formula & symmetry & case & functional & result \\
\hline
TiCo3 & I4/mmm & - & PBEsol+DMFT & maximum PM-phase persistent d-shell moment 0.389 μB; maximum short-time (τ = 0) d-shell moment 1.615 μB; quasiparticle mass enhancement factor m*/m$_{b}$ 1.595 \\
CaFe$_{2}$SiP & - & film with its surfaces parallel to the (100) planes, roughly 8 Å in thickness, outermost Ca sites occupied by Sr & PBEsol+DMFT & maximum PM-phase persistent d-shell moment 1.426 μB; maximum short-time (τ = 0) d-shell moment 2.034 μB; quasiparticle mass enhancement factor m*/m$_{b}$ 2.824 \\
CsNbS$_{3}$ & No. 38 & - & PBEsol+DMFT & maximum PM-phase persistent d-shell moment 0.055 μB; maximum short-time (τ = 0) d-shell moment 1.653 μB \\
VCrPt4 & Pmmm & - & PBEsol+DMFT & maximum PM-phase persistent d-shell moment 2.589 μB; maximum short-time (τ = 0) d-shell moment 3.147 μB \\
W$_{2}$NbCN$_{2}$ & No. 44 & - & PBEsol+DMFT & maximum PM-phase persistent d-shell moment 0.000 μB; maximum short-time (τ = 0) d-shell moment 1.597 μB; quasiparticle mass enhancement factor m*/m$_{b}$ 1.013 \\
Lu$_{2}$Mn$_{3}$NiGe$_{4}$ & No. 21 & - & PBEsol+DMFT & maximum PM-phase persistent d-shell moment 2.285 μB; maximum short-time (τ = 0) d-shell moment 2.798 μB \\
NaAu3MnTe4 & P-43m & on the lattice of NaAu3TiTe4 & PBEsol+DMFT & maximum PM-phase persistent d-shell moment 3.851 μB; maximum short-time (τ = 0) d-shell moment 3.962 μB \\
Rh$_{2}$PtNiAl$_{4}$ & No. 166 & - & PBEsol+DMFT & maximum PM-phase persistent d-shell moment 0.130 μB; maximum short-time (τ = 0) d-shell moment 1.100 μB; quasiparticle mass enhancement factor m*/m$_{b}$ 1.171 \\
CaNb2Ir2 & I4/mmm & - & PBEsol+DMFT & maximum PM-phase persistent d-shell moment 0.112 μB; maximum short-time (τ = 0) d-shell moment 1.740 μB; quasiparticle mass enhancement factor m*/m$_{b}$ 1.071 \\
CrPd$_{2}$Ag & No. 123 & under 16 GPa & PBEsol+DMFT & maximum PM-phase persistent d-shell moment 4.108 μB; maximum short-time (τ = 0) d-shell moment 4.231 μB \\
Zr$_{6}$FeBi$_{2}$ & No. 189 & - & PBEsol+DMFT & maximum PM-phase persistent d-shell moment 0.411 μB; maximum short-time (τ = 0) d-shell moment 1.833 μB; quasiparticle mass enhancement factor m*/m$_{b}$ 1.124 \\
Sr2FeTaO6 & P4/mmm & +3% biaxial strain in the (001) plane, other dimensions held & PBEsol+DMFT & maximum PM-phase persistent d-shell moment 4.669 μB; maximum short-time (τ = 0) d-shell moment 4.701 μB \\
MoRu2 & - & (0001) film, about 13 Å thick, with Ni for the outermost Ru & PBEsol+DMFT & maximum PM-phase persistent d-shell moment 0.161 μB; maximum short-time (τ = 0) d-shell moment 1.764 μB; quasiparticle mass enhancement factor m*/m$_{b}$ 1.441 \\
Sc2HfTiRu2Co2 & P4mm & 1 + 1 superlattice & PBEsol+DMFT & maximum PM-phase persistent d-shell moment 0.258 μB; maximum short-time (τ = 0) d-shell moment 1.576 μB; quasiparticle mass enhancement factor m*/m$_{b}$ 1.434 \\